Formula  Space group  Case  Functional  Remark  Result  lab value
Ti2Mn4Zn3C3  C2/c  -  r2SCAN  -  calculated band gap 0.00 eV  -
potassium sodium mercury arsenide (K2Na2HgAs2)  R-3m, no. 166  (11-20) facet, d_slab = 10.6 Å  HSE03  -  calculated minimum direct band gap 1.041 eV  -
AlB2-type MnB2  P6/mmm  double counting: fixed, bands: pbesol, kelvin: 600  PBEsol+DMFT at 600 K with a fixed double counting, paramagnetic  -  gap in the paramagnetic DMFT spectral function 0.0 eV; long-lived local magnetic moment (DMFT) 1.85 μ_B; largest DMFT instantaneous local moment m_inst along the spin quantisation axis 2.52 μ_B  MnB2 (P6/mmm): band gap 0 eV (a metal, no gap)
Zr9Nb4O3  P63/mmc  -  r2SCAN  -  resistivity × MFP, worst axis 33.1 ×10⁻¹⁶ Ω m²  -
zinc aluminum selenide (ZnAl2Se4)  R-3m, no. 166  under biaxial strain of +3% in the (0001) plane, other dimensions fixed  r2SCAN-L  -  mh* (harmonic average over directions) 0.839 m0  -
Ca3O6Se  R-3, no. 148  -  r2SCAN  -  distance to the convex hull 28 meV per atom; cohesive energy 4.93 eV/atom; D_calc 3.74 g/cm3  -
Cs3Ba2PaS6  C2/m  -  r2SCAN+rVV10  -  volume per atom 33.8 A^3/atom  -
rock-salt GaTe  Fm-3m, no. 225  -  HSE06  -  calculated band gap 0.00 eV  GaTe (layered, C2/m): band gap 1.8 eV (0 K)
gallium tin molybdenum oxide (GaSnMoO6)  P42nm, no. 102  T = 600 K  r2SCAN+U  -  κL along a 6.5 W/(m·K); b-axis lattice thermal conductivity 6.5 W/(m·K); κ_lat (c axis) 7.5 W/(m·K)  -
CuGaS2(101) (I-42d) covered by KLaO2(0001) (R-3m)  -  -  r2SCAN+rVV10  -  W_sep 0.208 J/m^2; shortest distance across the interface 3.07 angstrom; interface dipole -2.27 eV  -
orthorhombic NiGe  Pnma  dilute Si solute  r2SCAN  it replaces Ge; with a chemical potential of -0.23 eV for the replaced atom  solution energy E_sol (elemental solute reference) -0.58 eV  -
Sc-Pt-In compound Sc2Pt3In2  C2/m, no. 12  -  r2SCAN  -  real part of the dielectric function at 633 nm 4.5; imaginary dielectric function ε2(633 nm) 20  -